Computed values

Al7P2AsSb4 in No. 160 | PET-OMAD-S (machine-learned potential) | volume of the conventional unit cell (hexagonal axes, 42 atoms) 1072 Å³